Simulation summary

tetragonal Rb₂HgO₂ (I4/mmm) ((110)-plane biaxial strain: -2%) was studied in DFT (LDA), where its calculated band gap equals 2.10 eV.